DFT results

HSE06 with r²SCAN's spin-orbit shift run on 2D heterostructure BiBrTe/In2Se3-tet finished: theoretical E_g(In2Se3-tet) = 1.50 eV
HSEsol run on MoV3C4 in P4/mmm, tetragonal finished: theoretical E_gap = 0.00 eV
PBEsol+U run on PbZn2O3 in Immm, at 5 GPa finished: average electron effective mass = 0.92 mₑ
PBEsol+DMFT run on tetragonal Fe2B in I4/mcm, tetragonal, Sb_Fe defect, 1 in every 16 substituted finished: largest screened d-shell local moment in the paramagnetic phase = 1.328 Bohr magnetons, largest instantaneous d-shell magnetic moment = 2.142 Bohr magnetons
r2SCAN meta-GGA run on AlCuGeSiN4 in Pc, monoclinic finished: G-modulus = 117 GPa, elastic modulus = 297 GPa
r²SCAN with HSE06 band edges run on chalcopyrite GaAs0.5P0.5, V_P defect, under the most favorable growth conditions for the defect (remark: further charges may be stable) finished: E_f(q = -3, E_F = E_VBM) = 6.94 eV
vdW-DF2 run on TiZr2S4Se2 in Cm, monoclinic finished: theoretical minimum vertical band gap = 0.540 eV
r2SCAN meta-GGA run on MnBiS2Cl in Pnma, orthorhombic finished: vibrational free energy at 50 K = 29 meV atom⁻¹, vibrational free energy at 100 K = 24 meV atom⁻¹, vibrational free energy at 200 K = 3 meV atom⁻¹, vibrational free energy at 298 K = -30 meV atom⁻¹, vibrational free energy at 600 K = -172 meV atom⁻¹, vibrational free energy at 1000 K = -421 meV atom⁻¹